r2SCAN gives Pd7InBi2Te2 (I4/mmm) a permittivity at 633 nm (ε1) of -12 and a permittivity at 633 nm (ε2) of 16.
r2SCAN predicts that orthorhombic Ga5AuBa2 (Cmcm, orthorhombic) has a permittivity at 633 nm (ε1) of 4.7 and a permittivity at 633 nm (ε2) of 23.
r2SCAN predicts that orthorhombic Ir2Zr3Si3 (Cmcm, orthorhombic) has a permittivity at 633 nm (ε1) of 8.0 and a permittivity at 633 nm (ε2) of 18.
r2SCAN predicts that tetragonal Au4Cu5Pd (P4/mmm, tetragonal) has a permittivity at 633 nm (ε1) of -11 and a permittivity at 633 nm (ε2) of 10.